Calculated properties

Compound & Symmetry & Theory & Electronic specific heat coefficient C$_{el}$/T [mJ/(mol K²)] \\
\hline
NbWTiC$_{3}$ & No. 156 & PBEsol+DMFT & 5.352 \\
Co$_{2}$MgB$_{2}$ & No. 139 & PBEsol+DMFT & 3.135 \\
WMo$_{3}$ & No. 225 & PBEsol+DMFT & 6.688 \\
Cr7Pb & I4/mmm & PBEsol+DMFT & 36.816 \\